Computed values

formula & symmetry & functional & remark & bulk modulus [GPa] \\
\hline
ordered PtTeSe0.5S0.5 & Pm & GGA-PBEsol & doubtful: it relaxed to a cell whose proportions differ from the given one's by over 8% & 70 \\
Ru9Ni & P-6m2 & GFN1-xTB (tight binding) & - & 176 \\
ordered Ba0.5Ca0.5Au2In & R-3m & r²SCAN & - & 51 \\
PdY2As2 & P63mc & r²SCAN & - & 94 \\
Sb2OSe2 & C2/m & MACE-MPA-0+D3(BJ) (machine-learned potential) & - & 26 \\
KH3Cl4 & R-3c & r²SCAN & - & 12 \\
MnPdAu2 & I-4m2 & r²SCAN & - & 149 \\
In2AgNaSe4 & I-4 & r²SCAN & - & 40 \\